With GGA-PBEsol, we obtain for Al in Cu at 600 °C a solute–vacancy exchange barrier of 0.613 eV and a relaxation volume per solute atom of 2.55 Å3.